Within r2SCAN, Ac1 S4 Y2 (Cmcm, orthorhombic) is found to have a hull distance of 2 meV atom⁻¹, an energy of cohesion of 5.81 eV per atom, a density of states at the Fermi energy of 0.26 per eV per atom, a γ_band of 4.27 mJ/(mol K²), a D_calc of 5.10 g/cc and a formation energy per atom including spin-orbit coupling of -2.437 eV per atom.